Calculated properties

We ran r²SCAN on BaF3 (P21/m) and found that its nearest neighbours (F–F) is 1.99 Å and its nearest neighbours (Ba–F) is 2.60 Å. We ran r²SCAN on Ca2PtGe3 (P6/mmm) and found that its nearest neighbours (Pt–Ge) is 2.43 Å and its nearest neighbours (Ca–Ge) is 3.23 Å. When RbTlMnBr4 (P21/m) is calculated with r2SCAN+U+rVV10, the nearest neighbours (Mn–Br) is 2.48 Å, the nearest neighbours (Tl–Br) is 3.28 Å and the nearest neighbours (Rb–Br) is 3.37 Å. When Ag3NbS4 (Pmn21) is calculated with r²SCAN, the nearest neighbours (Nb–S) is 2.28 Å and the nearest neighbours (Ag–S) is 2.51 Å.